First-principles data

## a-Y0.8Ga0.2O1.5/molybdenum disulfide monolayer gate stack
r²SCAN with hybrid band edges results
remark: a learned potential made the glass; this method failed its lab check
electron barrier: 3.084 eV
hole barrier: 0.362 eV

## Mn2RhTe6 (P-31m)
r²SCAN+rVV10 results
field gradient Vzz (Mn): 1.07 ×10²¹ V/m²
field gradient's asymmetry (Mn): 0.00
quadrupole coupling size (Mn): 8.54 MHz
highest NQR line (Mn): 2.56 MHz
field gradient Vzz (Rh): 1.30 ×10²¹ V/m²
field gradient's asymmetry (Rh): 0.00

## MgPt(BO3)2 (R-3), at 600 K
DFT-r2SCAN results
cubic forces at classical thermal displacements percent of harmonic: 17
four phonon percent of heat carrying phonons scattering: 8
tunnelling percent of conductivity: 3

## HgZn5Te6 (C222)
DFT-PBEsol results
hole mass (harmonic mean over directions): 0.171 m_e
shear modulus (Hill average): 21.97 GPa
Young's modulus (Hill average): 57.31 GPa
Poisson's ratio (Hill average): 0.304
longitudinal speed of sound in a polycrystal: 3.551 km/s

## monoclinic La4GeSeS2 (P2/m)
r²SCAN+rVV10 results
remark: metallic, and in good metals electrons carry most of the heat
bulk over shear modulus: 1.78
longitudinal sound speed: 4.74 km/s
transverse sound speed: 2.69 km/s
mean sound speed: 2.99 km/s
Debye temperature: 295 K
minimum lattice thermal conductivity: 0.62 W/(m K)

## Fe5Rh6Pt (Cmmm)
DFT-r2SCAN results
states at the Fermi level per eV per atom of its element (Fe 3d): 0.37
states at the Fermi level per eV per atom of its element (Rh 4d): 0.38
states at the Fermi level per eV per atom of its element (Pt 5d): 0.97

## tetragonal Pd-Ag-Bi compound Pd4Ag3Bi (I4/mmm)
DFT-r2SCAN results
mean interband ε2 from 800 to 2500 nm: 34

## triclinic C15H16ClCuN3O2 (P-1)
r²SCAN+rVV10 results
effective density of valence states at 300 K: 8.1e+20 per cm³
distance to the next valence band of its spin: 0.00 eV
distance to the valence top of the other spin: 0.20 eV

## SrCa5S6 (C2/m), Cl on S's site, site 8j at 0.24 0.33 0.75
r²SCAN with HSE06 band edges results
remark: further charges may be stable
transition level above valence band (+1/0): 3.38 eV
transition level below conduction band (+1/0): 0.05 eV

## tetragonal Mn-Co-Sn compound Mn3CoSn4 (P4/mmm)
DFT-PBEsol results
lattice constant a: 3.050 Å
lattice constant c: 14.39 Å
density: 8.666 g/cm³
mean distance to the nearest neighbour: 2.784 Å

## triclinic NiGa(BO3)2 (P-1)
r²SCAN+U results
elastic constant (C24): 7.1 GPa
elastic constant (C25): 4.7 GPa
elastic constant (C26): 0.9 GPa
elastic constant (C34): -10.0 GPa
elastic constant (C35): -3.5 GPa
elastic constant (C36): 0.8 GPa

## orthorhombic Cu3GeSe2S2 (Fmm2)
DFT-r2SCAN results
volume: 19 Å³/atom

## Ni3MoTe4 (P-43m)
DFT-r2SCAN results
remark: metallic, and in good metals electrons carry most of the heat
bulk over shear modulus: 2.27
longitudinal sound speed: 3.25 km/s
transverse sound speed: 1.71 km/s
mean sound speed: 1.91 km/s
Debye temperature: 198 K
minimum lattice thermal conductivity: 0.45 W/(m K)

## orthorhombic SrZnOSe (Pnma)
DFT-r2SCAN results
bulk modulus: 62 GPa

## monoclinic iron gallium silicide Fe5Ga2Si (10-2) surface (C2/m)
DFT-r2SCAN results
surface energy: 1.7 J/m2

## tetragonal Co-Pd compound Co8Pd (I4/mmm)
DFT-r2SCAN results
bulk modulus: 199 GPa

## orthorhombic hafnium nickel nitride Hf8Ni4N (101) surface (Imma), no spin
DFT-r2SCAN results
surface energy: 2.2 J/m2

## orthorhombic Sc-Hf-Ru compound ScHfRu (Amm2)
DFT-r2SCAN results
mean Bader basin volume (Sc): 11.7 Å³
mean Bader basin volume (Hf): 19.0 Å³
mean Bader basin volume (Ru): 25.5 Å³

## tetragonal manganese gold indium antimonide MnAu7In2Sb2 (I4/mmm)
DFT-r2SCAN results
volume: 22 Å³/atom

## NaTlSe2 (R3m)
DFT-PBEsol results
lowest optical phonon at the zone centre (negative if imaginary): 61.14 cm⁻¹

## tetragonal Mg-Pd-Ga compound MgPd5Ga (P4/mmm)
DFT-r2SCAN results
permittivity at 633 nm (ε1): -5.0
permittivity at 633 nm (ε2): 20

## Hf4RuAl (I422)
DFT-HSE06 results
lowest optical phonon at the zone centre (negative if imaginary): -71.42 cm⁻¹

## monoclinic KAl3Si3O10(OH)2 (Cc)
DFT-r2SCAN results
energy above hull: 8 meV/atom
cohesive energy: 5.90 eV/atom
density: 2.82 g/cm³
expt.: KAl3Si3O10(OH)2 (muscovite 2M1, C2/c): density = 2.8 g/cm³

## CaAu10Sn (Pmmm)
DFT-r2SCAN results
resistivity times mean free path along worst axis: 20.4 ×10⁻¹⁶ Ω m²